Simulation summary

Formula, Symmetry, Theory, Result
cubic CoMnTi2, No. 225, r2SCAN, unit cell volume 206.2 Å³; number of atoms in the cell 16
rhombohedral GeSn, No. 166, GFN1-xTB (tight binding), unit cell volume (hexagonal axes) 340.8 Å³; number of formula units Z 6
tetragonal AgCdCuSiTe4, No. 82, HSE06, unit cell volume 478.2 Å³; number of atoms in the cell 16; volume per atom 29.89 Å³
rock-salt RbI, Fm-3m, PBE, unit cell volume (Z = 4) 420.0 Å³
tetragonal Ir2RuZr, No. 123, MACE-MPA-0 (machine-learned potential), unit cell volume 63.28 Å³; number of atoms in the cell 4; volume per atom 15.82 Å³
orthorhombic Mn2Si, No. 71, r2SCAN, unit cell volume 76.14 Å³; number of atoms in the cell 6
rhombohedral AlBaCaCu, No. 160, PBEsol, unit cell volume (hexagonal axes) 381.6 Å³; number of atoms in the cell 12; volume per atom 31.80 Å³
wurtzite AlP, No. 186, LAK, unit cell volume (Z = 2) 83.09 Å³